First-principles data

compound & space group & theory & remark & result \\
\hline
Gd4Po3S4 & C2/m & r2SCAN+rVV10 shifted to the HSE06 gap & - & calculated onset above band gap 0.00 eV; onset of direct absorption at 10 per μm 1.81 eV; efficiency of an ideal solar cell 0.5 μm thick by direct absorption 29.4 % \\
MoSnF$_6$ & P$\bar{1}$ & r2SCAN+U shifted to the HSE06 gap & - & calculated onset above band gap 0.08 eV; onset of direct absorption at 10 per μm 4.48 eV; direct absorption at 589 nm 0.00 per μm; efficiency of an ideal solar cell 0.5 μm thick by direct absorption 12.6 % \\
W$_3$Se$_2$S$_4$ & P$\bar{6}$m2 & r2SCAN+rVV10 shifted to the HSE06 gap & - & calculated onset above band gap 0.68 eV; onset of direct absorption at 10 per μm 2.35 eV; direct absorption at 589 nm 4.3 per μm; efficiency of an ideal solar cell 0.5 μm thick by direct absorption 14.3 % \\
InTl$_5$Cl$_6$ & C2/m & r2SCAN+rVV10 shifted to the HSE06 gap & - & calculated onset above band gap 0.03 eV; onset of direct absorption at 10 per μm 3.64 eV; direct absorption at 589 nm 0.00 per μm; efficiency of an ideal solar cell 0.5 μm thick by direct absorption 8.7 % \\
Fr2NiSe2 & Immm & r2SCAN+rVV10 shifted to the HSE06 gap & - & calculated onset above band gap 0.54 eV; onset of direct absorption at 10 per μm 3.28 eV; direct absorption at 589 nm 0.00 per μm; efficiency of an ideal solar cell 0.5 μm thick by direct absorption 8.6 % \\
C$_{11}$H$_{13}$N$_5$NiOS$_4$ & P2$_1$ & r2SCAN+rVV10 shifted to the HSE06 gap & - & calculated onset above band gap 0.02 eV; onset of direct absorption at 10 per μm 2.20 eV; direct absorption at 589 nm 0.00 per μm; efficiency of an ideal solar cell 0.5 μm thick by direct absorption 18.1 % \\
BaAu2GeSe2S2 & C2 & r2SCAN+rVV10 shifted to the HSE06 gap & - & calculated onset above band gap 1.03 eV; onset of direct absorption at 10 per μm 2.95 eV; direct absorption at 589 nm 0.44 per μm; efficiency of an ideal solar cell 0.5 μm thick by direct absorption 13.6 % \\
CsLaMnTe₃ & Cmcm & r2SCAN+rVV10 shifted to the HSE06 gap & - & calculated onset above band gap 0.28 eV; onset of direct absorption at 10 per μm 2.79 eV; direct absorption at 589 nm 0.00 per μm; efficiency of an ideal solar cell 0.5 μm thick by direct absorption 9.1 % \\
C$_{12}$H$_{14}$N$_4$O$_4$ & P$\bar{1}$ & r2SCAN+rVV10 shifted to the HSE06 gap & - & calculated onset above band gap 0.04 eV; onset of direct absorption at 10 per μm 2.73 eV; direct absorption at 589 nm 0.00 per μm; efficiency of an ideal solar cell 0.5 μm thick by direct absorption 10.5 % \\
Co3Cr3Sb2O16 & P1 & r2SCAN+U shifted to the HSE06 gap & - & calculated onset above band gap 0.12 eV; onset of direct absorption at 10 per μm 2.54 eV; direct absorption at 589 nm 0.00 per μm; efficiency of an ideal solar cell 0.5 μm thick by direct absorption 17.3 % \\
Ni$_4$CaO$_8$ & R$\bar{3}$m & r2SCAN+U shifted to the HSE06 gap & - & calculated onset above band gap 0.53 eV; onset of direct absorption at 10 per μm 2.79 eV; direct absorption at 589 nm 0.37 per μm; efficiency of an ideal solar cell 0.5 μm thick by direct absorption 13.6 % \\
Ba2MgSbAs & Cmc21 & r2SCAN+rVV10 shifted to the HSE06 gap & - & calculated onset above band gap 0.34 eV; onset of direct absorption at 10 per μm 2.21 eV; direct absorption at 589 nm 4.9 per μm; efficiency of an ideal solar cell 0.5 μm thick by direct absorption 20.9 % \\
PrLaGeCl$_2$ & P3m1 & r2SCAN+rVV10 shifted to the HSE06 gap & 4f levels left out & calculated onset above band gap 0.28 eV; onset of direct absorption at 10 per μm 1.02 eV; direct absorption at 589 nm 32 per μm; efficiency of an ideal solar cell 0.5 μm thick by direct absorption 15.2 % \\
Zr2MoO6 & P-1 & r2SCAN+U shifted to the HSE06 gap & - & calculated onset above band gap 0.03 eV; onset of direct absorption at 10 per μm 3.52 eV; efficiency of an ideal solar cell 0.5 μm thick by direct absorption 22.4 % \\
CaTbCuSe2S & Cmcm & r2SCAN shifted to the HSE06 gap & 4f levels left out & calculated onset above band gap 0.72 eV; onset of direct absorption at 10 per μm 3.48 eV; direct absorption at 589 nm 0.00 per μm; efficiency of an ideal solar cell 0.5 μm thick by direct absorption 9.6 % \\
ordered Sr$_3$Sb$_{1.5}$As$_{0.5}$ & P2$_1$/c & r2SCAN+rVV10 shifted to the HSE06 gap & - & calculated onset above band gap 0.18 eV; onset of direct absorption at 10 per μm 2.03 eV; direct absorption at 589 nm 15 per μm; efficiency of an ideal solar cell 0.5 μm thick by direct absorption 27.7 % \\
KAmNb4O12 & Amm2 & r2SCAN shifted to the HSE06 gap & - & calculated onset above band gap 1.01 eV; onset of direct absorption at 10 per μm 5.09 eV; direct absorption at 589 nm 0.00 per μm; efficiency of an ideal solar cell 0.5 μm thick by direct absorption 2.9 % \\
ZrInCoS$_3$ & Cmcm & r2SCAN shifted to the HSE06 gap & - & calculated onset above band gap 0.17 eV; onset of direct absorption at 10 per μm 1.75 eV; direct absorption at 589 nm 23 per μm; efficiency of an ideal solar cell 0.5 μm thick by direct absorption 26.9 % \\
Fr5O6At & C2/m & r2SCAN+rVV10 shifted to the HSE06 gap & - & calculated onset above band gap 0.58 eV; onset of direct absorption at 10 per μm 3.41 eV; direct absorption at 589 nm 0.00 per μm; efficiency of an ideal solar cell 0.5 μm thick by direct absorption 6.3 % \\
AlCrV & I4mm & r2SCAN shifted to the HSE06 gap & - & calculated onset above band gap 0.26 eV; onset of direct absorption at 10 per μm 1.68 eV; direct absorption at 589 nm 36 per μm; efficiency of an ideal solar cell 0.5 μm thick by direct absorption 22.8 % \\
RaSr2Po3 & P-3m1 & r2SCAN+rVV10 shifted to the HSE06 gap & - & calculated onset above band gap 0.14 eV; onset of direct absorption at 10 per μm 2.68 eV; direct absorption at 589 nm 0.00 per μm; efficiency of an ideal solar cell 0.5 μm thick by direct absorption 14.9 % \\
Ce$_2$LiKSe$_4$ & Cmcm & r2SCAN+rVV10 shifted to the HSE06 gap & - & calculated onset above band gap 0.62 eV; onset of direct absorption at 10 per μm 4.52 eV; direct absorption at 589 nm 0.00 per μm; efficiency of an ideal solar cell 0.5 μm thick by direct absorption 4.4 % \\
La$_2$GeAt$_2$ & R$\bar{3}$m & r2SCAN shifted to the HSE06 gap with spin–orbit coupling & - & calculated onset above band gap 0.23 eV; onset of direct absorption at 10 per μm 0.79 eV; direct absorption at 589 nm 20 per μm; efficiency of an ideal solar cell 0.5 μm thick by direct absorption 9.9 % \\
Bi2AlSe2BrCl4 & P-1 & r2SCAN+rVV10 shifted to the HSE06 gap & - & calculated onset above band gap 0.52 eV; onset of direct absorption at 10 per μm 3.07 eV; direct absorption at 589 nm 0.00 per μm; efficiency of an ideal solar cell 0.5 μm thick by direct absorption 10.9 % \\